Simulation summary

In4AlN5 [R3m] by r2SCANh -> cell volume (hexagonal axes) 432.4 Å³, number of formula units Z 3
NiPtFeMn [P4mm] by MACE-MPA-0 (machine-learned potential) -> cell volume 53.34 Å³, number of atoms in the cell 4, volume per atom 13.34 Å³
GeNiSi [F-43m] by PET-OMat-S (machine-learned potential) -> cell volume 174.1 Å³, number of formula units Z 4
CuSr2O3 [Immm] by SevenNet-0 (machine-learned potential) -> cell volume (Z = 2) 178.9 Å³
HgSn2SeTe2 [P3m1] by GGA-PBE -> cell volume (6 atoms) 179.1 Å³
LuCsS2 [R-3m] by GGA-PBEsol -> cell volume (hexagonal axes, 12 atoms) 320.6 Å³, volume per atom 26.72 Å³
PtSeTe [P3m1] by rVV10 -> cell volume (Z = 1) 72.29 Å³
Al5Ru [P-3m1] by GGA-PBEsol -> cell volume 92.65 Å³, number of formula units Z 1
HgCdAsI [R3m] by MACE-MPA-0 (machine-learned potential) -> cell volume (hexagonal axes) 420.3 Å³, number of atoms in the cell 12
Ti2BiNaO6 [R3] by r2SCANh -> cell volume (hexagonal axes) 349.5 Å³, number of formula units Z 3, volume per atom 11.65 Å³
SnWTi2 [Cmcm] by MACE-MPA-0 (machine-learned potential) -> cell volume 270.8 Å³, number of atoms in the cell 16, volume per atom 16.92 Å³
Y8Si [P-62m] by r²SCAN -> cell volume 278.6 Å³, number of atoms in the cell 9
Na2Sr4(O2)5 [C2/m] by r²SCAN -> cell volume 439.4 Å³, number of atoms in the cell 32
Zn3MgS2Se2 [Pm] by PBEsol+U -> cell volume 169.9 Å³, number of formula units Z 1
Sn4As2Se [R-3m] by r2SCAN+rVV10 -> cell volume (hexagonal axes, 21 atoms) 542.2 Å³, volume per atom 25.82 Å³
Co2YGe2 [I4/mmm] by r²SCAN -> cell volume 155.2 Å³, number of formula units Z 2, volume per atom 15.52 Å³